Computed values

We ran r2SCAN+rVV10 on Cs6Au2BrCl3 (C2/m) and found that its theoretical lowest direct bandgap including spin-orbit interaction is 3.51 eV.

We ran r2SCAN on YWN3 (C2/m) and found that its theoretical lowest direct bandgap including spin-orbit interaction is 1.03 eV.

We ran r2SCAN+rVV10 on Rb2Ag2SnTe4 (Fmm2) and found that its theoretical lowest direct bandgap including spin-orbit interaction is 0.66 eV.

We ran r2SCAN on FeOsTe4 (P2/m) and found that its theoretical lowest direct bandgap including spin-orbit interaction is 1.04 eV.